r²SCAN+rVV10 gives LiGa(100) on a PtGeSe(010) substrate (remark: this method failed a lab check: work of separation) a W<sub>sep</sub> of 1.47 J/m2.
hybrid DFT (HSE06) predicts that europium(II) thiocyanate (space group C2/c, monoclinic) has a calculated smallest direct band-gap energy E<sub>g</sub>,dir of 2.92 eV.
r²SCAN+U predicts that PtCrTaO6 (space group P42nm) has an unsigned on-site spin magnetic moment (Cr, w/ SOC) of 2.40 μ_B.
DFT (r2SCAN) gives CaPtZn (space group Cmcm, orthorhombic) a DOS at the Fermi level of 0.37 per eV per atom.
DFT (r2SCAN) gives Na<sub>3</sub>BiSiO<sub>4</sub>(CO<sub>3</sub>) (space group P2<sub>1</sub>/m, monoclinic) an energy separation between the two highest valence bands of 0.00 eV.
B3LYP predicts that CdTiTeO<sub>6</sub> (space group P312, trigonal) has a calculated direct gap E<sub>g</sub>,dir of 4.355 eV, a Voigt–Reuss–Hill shear modulus of 47.08 GPa, a polycrystalline Young's modulus (Hill) of 124.7 GPa, a stiffness matrix element C11 of 259.4 GPa, a stiffness matrix element C12 of 133.4 GPa and a stiffness matrix element C13 of 62.15 GPa.
DFT (r2SCAN) gives KAl<sub>5</sub>S<sub>8</sub> (space group C2/m, monoclinic) a ΔE<sub>hull</sub> of 43 meV atom⁻¹, a crystal binding energy relative to isolated atoms of 4.33 eV atom⁻¹ and a ρ of 2.71 g/cc.
r²SCAN+rVV10 with HSE06 band edges gives a Ru<sub>4</sub>Si<sub>3</sub>(001) contact on MgI<sub>2</sub>(0001) (remark: this method failed a lab check: a barrier's change between two metals on one substrate) a φ<sub>Bn</sub> of 1.21 eV and a φ<sub>Bp</sub> of 2.93 eV.